Calculated properties

## BaxCa1−xWO4 (x = 0.75) (#88), statistically disordered mixed crystal
DFT-HSE06 results
Ec(k) − E_VBM at zone-boundary k = (0, 0, 1): 6.21 eV
band gap from the valence band maximum to the conduction band edge near k = (0.4, 0.37, 1): 6.32 eV
band gap from the valence band maximum to the conduction band edge near k = (0.3, 0.06, 1): 6.40 eV

## HfxZr1−xO2 (x = 0.9) (#61), statistically disordered mixed crystal
DFT-HSE06 results
band gap from the valence band maximum to the conduction band edge near k = (0.37, 0, 0): 5.88 eV

## SrMoxCr1−xO4 (x = 0.5) (#88), statistically disordered mixed crystal
DFT-HSE06 results
band gap from the valence band maximum to the conduction band edge near k = (0.35, 0.54, 0): 4.35 eV

## Ge(Se1−xOx)2 (x = 0.031) (#122), statistically disordered mixed crystal
DFT-HSE06 results
Ec(k) − E_VBM at zone-boundary k = (0.5, 0.5, 0): 2.77 eV

## HfxZr1−xO2 (x = 0.375) (#61), statistically disordered mixed crystal
DFT-HSE06 results
band gap from the valence band maximum to the conduction band edge near k = (0.37, 0, 0): 5.54 eV

## SrxCa1−xWO4 (x = 0.65) (#88), statistically disordered mixed crystal
DFT-HSE06 results
band gap from the valence band maximum to the conduction band edge near k = (0.36, 0.54, 0): 6.14 eV